Calculated properties

r2SCAN+rVV10 run on Cs4TeO5 (I4, no. 79), (112) face finished: surface energy = 0.41 J/m²
r2SCAN+rVV10 run on Zn3SbI3 (Pm, no. 6) finished: energy above hull = 13 meV/atom, cohesive energy = 2.18 eV/atom, density = 5.00 g/cm³, formation energy with spin-orbit coupling = -0.425 eV/atom
r2SCAN run on CeFe2H6 (P6/mmm, no. 191) finished: energy above hull = 0.0 meV/atom, cohesive energy = 3.35 eV/atom, density = 5.59 g/cm³
r2SCAN+rVV10 shifted to the HSE06 gap run on Pb4GeS5 (I4, no. 79) finished: refractive index at 589 nm (across c) = 4.77, refractive index at 589 nm (along c) = 4.33